Simulation summary

## gamma-LiBO2, O_i, in the growth environment that most promotes this defect
r2SCAN with HSE06 band edges results
formation energy with Fermi level at valence band top (charge +2): 2.11 eV
formation energy with Fermi level at valence band top (charge +1): 2.66 eV
formation energy with Fermi level at valence band top (charge 0): 4.45 eV
formation energy with Fermi level at valence band top (charge -1): 9.81 eV
formation energy with Fermi level at valence band top (charge -2): 14.42 eV

## TiNb2Mo (P4/mmm)
DFT (r2SCAN) results
interband ε2 (3 eV): 19
interband ε2 (5 eV): 19

## hexagonal La2O3, (Si_La–Sr_La) defect complex
PBE0 results
metastable transition level above valence band (-1/-2): 4.10 eV

## Fe2Co5Ir (I4/mmm)
DFT (r2SCAN) results
interband ε2 (3 eV): 21
interband ε2 (5 eV): 5.4